First-principles data

Compound & Space group & Functional & Result \\
\hline
Ag3BiF7 & Cm & HSE06 hybrid DFT & sizes of the largest moments within atomic spheres (Ag) 0.32 μB; sizes of the largest moments within atomic spheres (F) 0.16 μB \\
Cs$_8$Ta$_6$O$_{19}$ & I4/m, #87 & r2SCAN meta-GGA & bulk over shear modulus 3.19; longitudinal sound speed 2.55 km/s; transverse sound speed 1.20 km/s; mean sound speed 1.35 km/s; Debye temperature 145 K; minimum lattice thermal conductivity 0.36 W/(m K) \\
vertical CH/tungsten disulfide heterostructure of monolayers & - & r2SCAN+rVV10 & binding energy 15.6 meV/Å²; spacing 2.71 Å; interface dipole -0.0770 eV \\
Ba$_4$ZnTiTa$_2$O$_{12}$ & P4/mmm, #123 & r2SCAN meta-GGA & mean Bader charge (Ba) 1.59 e; mean Bader charge (Zn) 1.39 e; mean Bader charge (Ti) 2.35 e; mean Bader charge (Ta) 2.94 e; mean Bader charge (O) -1.33 e \\
CdIn$_2$I$_2$Cl$_2$ & C2/m, #12 & r2SCAN+rVV10 & volume 32.7 Å³/atom \\
La$_2$MgRh$_3$Ge$_4$ & P$\bar{4}$m2, #115 & r2SCAN meta-GGA & reflectance (450 nm) 40 %; reflectance (550 nm) 42 %; reflectance (633 nm) 51 %; reflectance (650 nm) 53 % \\
Mg$_2$NiSn$_2$ & I4$_1$/amd, #141 & r2SCAN meta-GGA & states at the Fermi level per eV per atom of its element (Ni 3d) 0.42; states at the Fermi level per eV per atom of its element (Sn 5s) 0.061; states at the Fermi level per eV per atom of its element (Sn 5p) 0.57 \\
Cr$_4$GaC$_2$As & P6$_3$/mmc, #194 & r2SCAN meta-GGA & bulk modulus 147 GPa \\